## YAl2N3 (P-3m1)
PBE+D2 results
unit-cell volume: 150.0 Å³
number of atoms in the cell: 12

## NaTcCl5 (C2/c, No. 15)
r2SCAN+rVV10 results
unit-cell volume (28 atoms): 668.9 Å³
volume per atom: 23.89 Å³

## Ba3Pd2O4Br2 (I4/mmm, No. 139)
rev-vdW-DF2 results
unit-cell volume: 433.6 Å³
number of atoms in the cell: 22

## BaSrAg2 (Fm-3m)
r2SCAN meta-GGA results
unit-cell volume: 510.9 Å³
number of formula units Z: 4
volume per atom: 31.93 Å³

## La2ScTi (Pmm2)
PET-OMat-S (machine-learned potential) results
unit-cell volume: 111.8 Å³
number of formula units Z: 1

## VMo2O6 (P42/mnm)
r2SCANh results
unit-cell volume: 191.0 Å³
number of atoms in the cell: 18

## Ir2CuAl (P4mm, No. 99)
DFT (PBEsol) results
unit-cell volume: 52.49 Å³
number of atoms in the cell: 4

## CdSiN2 (Pna21)
HSE06+D3 results
unit-cell volume: 184.3 Å³
number of atoms in the cell: 16
volume per atom: 11.52 Å³

## Pb3Si2C3 (P3m1, No. 156)
rev-vdW-DF2 results
unit-cell volume: 142.6 Å³
number of atoms in the cell: 8

## BaSr2Cl6 (P-3m1, No. 164)
r2SCAN+rVV10 results
unit-cell volume (Z = 1): 264.7 Å³
volume per atom: 29.41 Å³

## La2CoO5 (P1, No. 1)
r2SCAN+U results
unit-cell volume (Z = 4): 489.0 Å³

## Ag6InGa5 (C2/m, No. 12)
r2SCAN meta-GGA results
unit-cell volume (Z = 2): 425.8 Å³
volume per atom: 17.74 Å³